When tetragonal Ru8Ge2BP in I4mm is calculated with optB86b-vdW, the volume of the unit cell (24 atoms) is 329.0 Å³. We ran PET-OMat-S (machine-learned potential) on monoclinic CoPt3Ge2Si2 in Pm and found that its unit-cell volume (Z = 1) is 121.1 Å³. When rhombohedral VLa2MgO6 in R-3 is calculated with r2SCAN meta-GGA, the unit cell volume (hexagonal axes, Z = 3) is 356.7 Å³ and the volume per atom is 11.89 Å³. We ran LAK on orthoferrite FeSmO3 in Pnma and found that its unit cell volume is 239.2 Å³, its number of formula units Z is 4 and its volume per atom is 11.96 Å³. When monoclinic ordered Sr0.25Ca0.75O in C2/m is calculated with MACE-MPA-0 (machine-learned potential), the volume of the conventional unit cell is 239.7 Å³ and the number of atoms in the cell is 16. When orthorhombic MnZr2Ta in Immm is calculated with TM, the volume of the conventional unit cell (8 atoms) is 143.3 Å³. We ran r2SCAN+rVV10 on tetragonal ZnPbO2 in P4mm and found that its unit cell volume is 205.8 Å³, its number of atoms in the cell is 12 and its volume per atom is 17.15 Å³. When CsMnI3 in P63/mmc is calculated with GGA-PBE, the unit-cell volume is 423.0 Å³ and the number of formula units Z is 2. When tetragonal ordered Sn0.5Ge0.5Pb3 in P-42m is calculated with r2SCAN meta-GGA, the unit cell volume (8 atoms) is 308.4 Å³. We ran r2SCAN+rVV10 on Ca2Si5N8 in Cc and found that its unit cell volume (Z = 4) is 717.0 Å³ and its volume per atom is 11.95 Å³. When pyrite-type MnS2 is calculated with LAK, the volume of the conventional unit cell (12 atoms) is 234.2 Å³. We ran r2SCAN meta-GGA on orthorhombic CuSbSe in Pmn21 and found that its cell volume (6 atoms) is 128.3 Å³.